DFT-r2SCAN run on CuGaCr4S8 [F-43m] (remark: without LO-TO splitting) finished: maximum zone-center phonon frequency (no LO-TO splitting) = 388 1/cm
r²SCAN+rVV10 run on Y6AlBi2 [#189] finished: total magnetic moment per atom = 0.66 μB per atom
r²SCAN+rVV10 run on Ga2S3 [#166], (0001) face, S-terminated, with Ga beneath, from the bulk band edges finished: E_vac − E_CBM = 6.23 eV
DFT-r2SCAN run on RbHS2O7 [#14] finished: average Bader volume of Rb = 26.4 Å^3, average Bader volume of H = 1.3 Å^3, average Bader volume of S = 3.9 Å^3, average Bader volume of O = 17.6 Å^3
DFT-r2SCAN run on TiCoNiGe [F-43m] finished: ε″ (interband, 0.5 eV) = 38, ε″ (interband, 0.75 eV) = 61, ε″ (interband, 1 eV) = 43, ε″ (interband, 1.25 eV) = 23, ε″ (interband, 1.5 eV) = 19, ε″ (interband, 2 eV) = 12
DFT-r2SCAN run on RbK3P2O7 [#20] finished: 4p-projected electron count per Rb site in the occupied bands = 6.0, occupied Rb 4p band center relative to the valence band maximum = -8.61 eV, 3p-projected electron count per K site in the occupied bands = 6.0, occupied K 3p band center relative to the valence band maximum = -11.70 eV, 3p-projected electron count per P site in the occupied bands = 1.1, occupied P 3p band center relative to the valence band maximum = -4.62 eV
r²SCAN+rVV10 run on OsOF3 [#63] finished: minimum osmium–oxygen bond distance d_min = 1.80 Å, minimum osmium–fluorine bond distance d_min = 1.89 Å
DFT-r2SCAN run on Ca6CuIn3 [#11] finished: ΔH_f = -0.36 eV per atom
r²SCAN+SOC run on C8H5BrCl3N3 [#11] finished: magnitude of the valence-band spin splitting = 0.00 meV, valence-band spin-splitting constant = 0.00 eV Å, spin splitting Δ_CB = 0.00 meV, conduction-band spin-splitting coefficient α = 0.00 eV Å
r²SCAN+rVV10 run on amorphous Al0.51Si0.49O0.819N0.618 (remark: a learned potential made the glass) finished: harmonic vibrational heat capacity per unit mass at 500 K = 0.985 kJ/(kg K), harmonic vibrational heat capacity per unit mass at 600 K = 1.05 kJ/(kg K)
r²SCAN+U run on SrFe2O4 [P21/c] finished: G-modulus = 32 GPa, Young's modulus E = 86 GPa
r²SCAN+rVV10 run on Td-NbIrTe4 finished: 5p-projected electron count per Te site in the occupied bands = 4.1, E_F-referenced center of mass of the occupied Te 5p partial DOS = -3.44 eV
DFT-r2SCAN run on PtCuAuIn [#119] finished: reflectivity for light of wavelength 450 nm = 51 %, reflectivity for light of wavelength 550 nm = 49 %, reflectivity for light of wavelength 633 nm = 59 %, reflectivity for light of wavelength 650 nm = 62 %
r²SCAN+rVV10 run on Rb3Sc3HfS8 [#166] finished: electron effective mass in the ab plane = 0.61 m₀, electron m* (∥ c) = 1.2 m₀
DFT-r2SCAN run on CaPdIn [#62] finished: C11 = 89.0 GPa, C12 = 51.3 GPa, C13 = 47.7 GPa, C22 = 88.3 GPa, C23 = 68.1 GPa, C33 = 106 GPa
DFT-r2SCAN run on Sc4ZnAl3 [#166] finished: hyperbolic window width = 0.00 eV, average interband ε₂ between 800 and 2500 nm = 16
r²SCAN+rVV10 run on SrPa2Cl11 [#140] finished: modulus of the Pa atomic spin moment with SO coupling = 0.38 μ_B
DFT-r2SCAN run on VW2S4 [#12] finished: near-Fermi-level density of states (DOS, window half-width ≈ 0.2 eV) = 0.294 states/eV per atom, near-E_F spin polarization = 12.64 %, maximum atom-resolved spin moment = 2.357 μ_B
DFT-PBEsol run on CaGeAs2 [#122] (remark: doubtful: the cell is unstable against strain in DFT) finished: elastic modulus C11 = 110.8 GPa, elastic modulus C12 = 47.30 GPa, elastic modulus C13 = 32.60 GPa, elastic modulus C33 = 34.10 GPa, elastic modulus C44 = 9.57 GPa
r²SCAN+rVV10 run on Ba3CrS5 [#193] finished: volume per atom = 24.4 Å³/atom
DFT-r2SCAN run on Pd2HfGa [#194] finished: ε″ (interband, 0.5 eV) = 24, ε″ (interband, 0.75 eV) = 25, ε″ (interband, 1 eV) = 27, ε″ (interband, 1.25 eV) = 16, ε″ (interband, 1.5 eV) = 11, ε″ (interband, 2 eV) = 5.7
DFT-r2SCAN run on Rh2PtIn [#139] finished: hyperbolic window width = 0.00 eV, average interband ε₂ between 800 and 2500 nm = 53
r²SCAN with HSE06 band edges run on SrMg2N2 [#164], V_{Sr} (remark: further charges may be stable) finished: zero-phonon transition energy for electron capture by the q = -1 defect = 2.31 eV
DFT-r2SCAN run on ordered MgGa4.5Al0.5 [#123] finished: G-modulus = 13.1 GPa, Young's modulus E = 36.5 GPa, Poisson's ratio σ = 0.40, mass per unit volume = 5.52 g/cm3, bulk modulus of elasticity = 60.0 GPa, universal elastic anisotropy index = 0.08